- Ag2CdSiTeSe3 [Cm]: r²SCAN and r²SCAN+rVV10 refractive indices for light polarised (along b) 2.747, refractive indices for light polarised (at θ = 49° from z and φ = 180° from x) 2.765, refractive indices for light polarised (at θ = 41° from z and φ = 0° from x) 2.833
- PdPtAg4 [Pmmm]: r2SCAN meta-GGA states at the Fermi level 0.27 per eV per atom
- ordered MnSn0.5Ge0.5 [I4mm, tetragonal], under biaxial strain of +2% in the (001) plane: HSE06 hybrid DFT volume 15 Å³/atom
- Ge15Te10Se75 glass: r²SCAN+rVV10 (remark: a learned potential made the glass) density 4.40 g/cm³